r²SCAN predicts that Au2P7 (C2/m) has a unit cell volume (36 atoms) of 723.6 Å³ and a volume per atom of 20.10 Å³.
vdW-DF-cx gives CrLiSSe (R3m) a unit cell volume (hexagonal axes) of 203.5 Å³ and a number of formula units Z of 3.
PET-OMAD-S (machine-learned potential) predicts that SeTe2Zn3 (P-3m1) has a unit cell volume (Z = 1) of 127.1 Å³.
PET-OMAD-S (machine-learned potential) predicts that CsLiS (P-6m2) has a unit cell volume (3 atoms) of 78.64 Å³.
r²SCAN gives Be3S3TeZn (R3m) a unit cell volume (hexagonal axes, Z = 3) of 423.2 Å³.
r²SCAN predicts that NpMoB4 (Cmmm) has a unit cell volume of 256.3 Å³, a number of formula units Z of 4 and a volume per atom of 10.68 Å³.
r²SCAN-L predicts that Cu4MgY (F-43m) has a unit cell volume (Z = 4) of 373.1 Å³.
PET-OMat-S (machine-learned potential) predicts that WPO4F (C2/c) has a unit cell volume of 401.0 Å³ and a number of atoms in the cell of 28.
GGA-PBEsol predicts that Si2TaZr3 (P-3m1) has a unit cell volume of 107.1 Å³ and a number of atoms in the cell of 6.
r²SCAN predicts that Li4MnP6Rh6 (Im-3m) has a unit cell volume (34 atoms) of 465.5 Å³.
r²SCAN predicts that Ag2GeSiSr2 (P4mm) has a unit cell volume of 148.5 Å³ and a number of atoms in the cell of 6.
r²SCAN gives Au6Ni (R-3m) (remark: doubtful) a unit cell volume (hexagonal axes) of 350.7 Å³ and a number of atoms in the cell of 21.
r²SCAN predicts that AgKSe (P4/nmm) has a unit cell volume of 156.2 Å³ and a number of formula units Z of 2.
LDA predicts that CrB-type yttrium monosilicide has a unit cell volume (8 atoms) of 164.4 Å³ and a volume per atom of 20.56 Å³.
r²SCAN predicts that Hf2RuV3 (R-3m) has a unit cell volume (hexagonal axes) of 289.6 Å³ and a number of atoms in the cell of 18.
HSE gives clinopyroxene FeGe2NaO6 (remark: not the ground state) a unit cell volume (Z = 4) of 475.2 Å³.
r²SCAN predicts that Ge2NbSi2Ti (F222) has a unit cell volume of 362.9 Å³ and a number of atoms in the cell of 24.
r²SCAN+D3(BJ) predicts that AsC2P3V4 (Pm) has a unit cell volume of 117.0 Å³, a number of formula units Z of 1 and a volume per atom of 11.70 Å³.
r²SCAN+rVV10 predicts that barium arsenide (Cmcm) has a unit cell volume (Z = 4) of 791.0 Å³ and a volume per atom of 39.55 Å³.
GGA-PBE predicts that barium cerate (R-3) has a unit cell volume (hexagonal axes, 30 atoms) of 565.8 Å³.
GGA-PBEsol predicts that Ag2PdSn4 (C2/m) has a unit cell volume (Z = 2) of 304.9 Å³.
PBEsol+U gives HgZnTe2 (R3m) a unit cell volume (hexagonal axes, 12 atoms) of 372.1 Å³ and a volume per atom of 31.01 Å³.
r²SCAN+rVV10 predicts that Zr3TaSe8 (C2/m) has a unit cell volume of 604.9 Å³ and a number of atoms in the cell of 24.
r²SCAN gives CaHNi2Si (Cmcm) a unit cell volume of 251.4 Å³ and a number of formula units Z of 4.